orthorhombic barium diiodide was studied in r²SCAN+rVV10, where its electron effective mass equals 0.57 m_0.
SrGeSe3 [P21/c] was studied in r²SCAN+rVV10, where its electron effective mass equals 0.14 m_0.
Within DFT-r2SCAN, PdAsO4 [C2/c] is found to have an electron effective mass of 16.00 m_0.
Within mBJ, KBa2PO [P4/mmm] is found to have an electron effective mass of 0.34 m_0.
Ag2ScAlO4 [P2/m] (superlattice period 1 + 1) was studied in DFT-HSE06, where its electron effective mass equals 0.55 m_0.
LiPaMoO4 [C2/m] was studied in r²SCAN+U, where its electron effective mass equals 5.70 m_0.
Within DFT-r2SCAN, Li2NbO2N [C2/c] is found to have an electron effective mass of 0.43 m_0.
Within DFT (LDA), Ge4SeTe3 [Pm] (uniaxial [100] strain of +1.6%, laterally clamped) (remark: doubtful: the cells may differ in a second way, such as a distortion that only some of them made, so their differences needn't come from the stated change) is found to have an electron effective mass of 0.19 m_0.